r²SCANh gives CaGeO3 wollastonite (P-1, #2) a cell volume of 431.7 Å³, a number of formula units Z of 6 and a volume per atom of 14.39 Å³.

LAK predicts that full-Heusler Ni2ZrSn has a volume of the conventional unit cell (16 atoms) of 257.1 Å³ and a volume per atom of 16.07 Å³.

DFT-PBEsol predicts that TiC (P63/mmc, #194) has a unit cell volume (4 atoms) of 47.23 Å³.

DFT-PBEsol gives Sc3PdO (I4/mcm, #140) a cell volume of 318.6 Å³ and a number of atoms in the cell of 20.

DFT (r2SCAN) gives MgCd2Hg3Te6 (P3m1, #156) a unit cell volume (Z = 1) of 421.4 Å³.

DFT (r2SCAN) predicts that LiEr3Ir2 (P-3m1, #164) has a volume of the conventional unit cell of 236.9 Å³ and a number of atoms in the cell of 12.

DFT-PBEsol predicts that ordered TaPtGe0.5Si0.5 (Pmc21, #26) has a volume of the conventional unit cell of 183.9 Å³ and a number of atoms in the cell of 12.

hybrid DFT (HSE06) gives Mg5SSeTe3 (R3m) a unit-cell volume (hexagonal axes) of 894.6 Å³, a number of atoms in the cell of 30 and a volume per atom of 29.82 Å³.